First-principles data

[r²SCAN] Y2IrSi (Amm2), uniaxially strained by +1% along [001] (remark: without LO-TO splitting): highest zone-center phonon = 327 cm-1
[SevenNet-l3i5 (machine-learned potential)] RhNiSi2 (P4mm) (remark: doubtful: it relaxed to a cell whose proportions differ from the given one's by over 8%; without LO-TO splitting): highest zone-center phonon = 385 cm-1
[GGA-PBEsol] Rb2K3AuO2Te (Pmm2) (remark: without LO-TO splitting): highest zone-center phonon = 593 cm-1
[r²SCAN] Ba3(BO3)As (P63/mmc) (remark: without LO-TO splitting): highest zone-center phonon = 1198 cm-1
[PET-OMAD-S (machine-learned potential)] MgZn4Al2 (C2/m) (remark: without LO-TO splitting): highest zone-center phonon = 456 cm-1
[HSE12s] ScIn2Al (P4/mmm) (remark: without LO-TO splitting): highest zone-center phonon = 247 cm-1
[GGA-PBEsol] MgZrIrIn (F-43m) (remark: without LO-TO splitting): highest zone-center phonon = 295 cm-1
[r2SCAN+rVV10] CuHgSI (Pna2_1) (remark: without LO-TO splitting): highest zone-center phonon = 351 cm-1